| crystal | symmetry | functional | result |
|---|---|---|---|
| UIrSi | Pnma | r2SCAN | unit cell volume (12 atoms) 220.1 Å³; volume per atom 18.34 Å³ |
| NaHgSe | C2/m | PET-OMAD-S+D3(BJ) (machine-learned potential) | volume of the conventional unit cell 292.4 Å³; number of formula units Z 4; volume per atom 24.37 Å³ |
| HfZr2SnO8 | I-4 | SevenNet-l3i5 (machine-learned potential) | cell volume 281.9 Å³; number of formula units Z 2; volume per atom 11.75 Å³ |
| MgCdSe2 | R3m | vdW-DF-C09 | unit cell volume (hexagonal axes, 12 atoms) 326.9 Å³ |
| AgMoO2F4 | P-1 | HSE06 | cell volume 274.7 Å³; number of atoms in the cell 16 |
| HgSnBiAs | I212121 | HISS | cell volume V 516.2 Å³; number of formula units Z 4 |
| BaC2 (barium carbide) | C2/m | PET-OMAD-S (machine-learned potential) | cell volume (Z = 4) 271.7 Å³ |
| CaNb6Ga | P4/nmm | r2SCAN | volume of the unit cell 311.8 Å³; number of atoms in the cell 16 |
| Ti12CO3N2 | Cmm2 | HSE06 | unit cell volume 437.8 Å³; number of atoms in the cell 36 |
| BaSrFeBiO6 | F-43m | CHGNet 0.3.0 (machine-learned potential) | cell volume 573.2 Å³; number of atoms in the cell 40 |
| BaMgCO3F2 | P63/m | r2SCAN | unit cell volume 199.4 Å³; number of atoms in the cell 16 |
| La2Ni2Ru | C2/c | r2SCAN | volume of the conventional unit cell (Z = 4) 397.4 Å³ |